Simulation summary

At the r2SCAN+rVV10 with HSE06 band edges level, SiS$_{2}$(010) (Ibam) contacted by CuTe(001) (Pmmn) (remark: this method failed a lab check: a barrier's change between two metals on one substrate) shows a Schottky barrier height for electrons of 1.56 eV and a Schottky barrier height for holes of 2.31 eV.

Measurements on Al on SiC find a Schottky barrier for electrons of 1.3 eV (300 K, n-type; average where reported values spread). Measurements on Al on SiC (6H) find a Schottky barrier for holes of 1.36 eV (p-type, photoresponse). According to r2SCAN with HSE06 band edges, 4H-SiC(0001) contacted by Al (remark: this method failed its lab check) has a Schottky barrier height for electrons of 1.49 eV and a Schottky barrier height for holes of 1.64 eV.

According to r2SCAN with HSE06 band edges, TiSi2 on β-Ga2O3(100) (remark: this method failed its lab check) has a Schottky barrier height for electrons of 0.01 eV and a Schottky barrier height for holes of 4.18 eV.

According to r2SCAN with hybrid band edges, a film of a-Ti$_{0.6}$Ba$_{0.4}$O$_{1.6}$ on 4H-SiC (remark: a learned potential made the glass; this method failed a lab check: barrier for electrons) has an electron tunneling barrier of 0.336 eV.

According to r2SCAN with hybrid band edges, a film of a-Nb$_{0.9}$Zr$_{0.1}$O$_{2.45}$ on GaN (remark: a learned potential made the glass; this method failed a lab check: barrier for electrons) has an electron tunneling barrier of 0.848 eV.

At the r2SCAN+rVV10 with HSE06 band edges level, a Pd(111) coating on LaOBr(001) shows a Schottky barrier height for electrons of 1.90 eV.

In the lab, Cu on Al2O3 (amorphous) shows a Schottky barrier for electrons of 3.6 eV (ALD film on (100) Si, not crystallized, internal photoemission). At the r2SCAN+rVV10 with HSE06 band edges level, a Cu(001) coating on β-gallia-type Al$_{2}$O$_{3}$(100) shows a Schottky barrier height for electrons of 2.57 eV.

At the r2SCAN with hybrid band edges level, a film of a-Si$_{0.9}$Hf$_{0.1}$O$_{2}$ on single-layer MoTe$_{2}$ (remark: a learned potential made the glass; this method failed its lab check) shows an electron tunneling barrier of 2.294 eV and a hole tunneling barrier of 5.465 eV.

According to r2SCAN with HSE06 band edges, PtIn2 on Si(110) (remark: this method failed its lab check) has a Schottky barrier height for electrons of 0.66 eV and a Schottky barrier height for holes of 0.46 eV.

According to r2SCAN+rVV10 with HSE06 band edges, a Sn(100) coating on LaScO$_{3}$(001) has a Schottky barrier height for electrons of 2.34 eV.

At the r2SCAN with HSE06 band edges level, Ni2In3 on Ge(110) (remark: this method failed its lab check) shows a Schottky barrier height for electrons of 0.68 eV and a Schottky barrier height for holes of -0.03 eV.

At the r2SCAN with HSE06 band edges level, Ge(110) contacted by Ti$_{2}$N (remark: this method failed its lab check) shows a Schottky barrier height for electrons of 0.54 eV and a Schottky barrier height for holes of 0.11 eV.

According to r2SCAN with HSE06 band edges, BP(001) contacted by HfSi (remark: this method failed a lab check: a barrier's change between two contacts on one III–V crystal; this method failed a lab check: a barrier's change between two nitrides or other such compounds on Si or Ge) has a Schottky barrier height for electrons of 0.961 eV and a Schottky barrier height for holes of 0.986 eV.

At the r2SCAN with HSE06 band edges level, GaP(110) contacted by MoNi$_{3}$ (remark: this method failed its lab check) shows a Schottky barrier height for electrons of 1.24 eV and a Schottky barrier height for holes of 0.99 eV.

According to r2SCAN with HSE06 band edges, Si(110) contacted by RhSn$_{2}$ (remark: this method failed its lab check) has a Schottky barrier height for electrons of 0.66 eV and a Schottky barrier height for holes of 0.46 eV.

At the r2SCAN with HSE06 band edges level, α-Ga$_{2}$O$_{3}$(0001) contacted by TaC (remark: this method failed its lab check) shows a Schottky barrier height for electrons of 0.08 eV and a Schottky barrier height for holes of 4.54 eV.